Simulation summary

Co2V2O11Se2(10-2) slab [P21/m], outermost layer 2 O (out of V2O2), subsurface O, 2 V (out of V2O2), 4 O, Co2O, Se, O, O2Se, O2Se, O, Se, Co2O, 4 O and V2O2 | r2SCAN+U | energy of filled surface states above the top of the valence band 0.48 eV | half the trace of the surface stress tensor (tensile positive) 0.4 N/m
double perovskite Sr2NiTeO6 [C2/m], (001) surface, ending in half a plane of Ni over O | r2SCAN+U | energy of filled surface states above the top of the valence band 0.12 eV | unoccupied surface-state depth (E_c − E_ss) 0.26 eV | half the trace of the surface stress tensor (tensile positive) -1.1 N/m
NiGeO3(10-14) slab [R-3], outermost layer O, subsurface 2 O | r2SCAN+U | energy of filled surface states above the top of the valence band 0.43 eV | unoccupied surface-state depth (E_c − E_ss) 0.49 eV | half the trace of the surface stress tensor (tensile positive) 2.5 N/m
PtGeSe(010) slab [Pca21], outermost layer Se, subsurface Pt | r²SCAN | energy of filled surface states above the top of the valence band 0.18 eV | half the trace of the surface stress tensor (tensile positive) 1.4 N/m
LaCO(010) slab [C2/m], outermost layer LaCO, subsurface LaCO | r²SCAN | energy of filled surface states above the top of the valence band 0.38 eV | half the trace of the surface stress tensor (tensile positive) 0.0 N/m
vlodavetsite (Ca2Al(SO4)2ClF2·4H2O), (101) surface plane, outermost layer half a layer of Cl, subsurface H | r²SCAN | energy of filled surface states above the top of the valence band 0.59 eV | unoccupied surface-state depth (E_c − E_ss) 0.11 eV | half the trace of the surface stress tensor (tensile positive) 0.6 N/m
P2Te2O9(010) slab [Cc], outermost layer O, subsurface Te | r²SCAN | energy of filled surface states above the top of the valence band 0.44 eV | unoccupied surface-state depth (E_c − E_ss) 0.80 eV | half the trace of the surface stress tensor (tensile positive) 0.1 N/m
GaSr2BaO4F(112) slab [I4/mcm], outermost layer half a layer of Ga2F2, subsurface O | r²SCAN | energy of filled surface states above the top of the valence band 0.27 eV | unoccupied surface-state depth (E_c − E_ss) 1.02 eV | half the trace of the surface stress tensor (tensile positive) 0.9 N/m